Calculated properties

Cm(NO₃)(OH)₂ [P2₁] | r²SCAN+rVV10 | calculated SOC-corrected band gap 2.61 eV
Sc₂Fe₃Co [P6₃/mmc] | r2SCAN | formation energy per atom -0.23 eV atom⁻¹
V₂CuAl [I4/mmm] | r2SCAN | number of electrons in occupied 3d states per V atom 4.0 | EF-referenced center of mass of the occupied V 3d partial DOS -1.50 eV | number of electrons in occupied 3d states per Cu atom 9.6 | EF-referenced center of mass of the occupied Cu 3d partial DOS -3.48 eV | number of electrons in occupied 3p states per Al atom 2.6 | EF-referenced center of mass of the occupied Al 3p partial DOS -3.07 eV
KPbBiBr₆ [P3̄1c] | r²SCAN+rVV10 | K-site Vzz 0.182 ×10²¹ V/m² | ηQ(K) 0.00 | K NQCC (absolute value) 0.266 MHz | highest-frequency K NQR line 0.133 MHz | Pb-site Vzz 3.06 ×10²¹ V/m² | ηQ(Pb) 0.00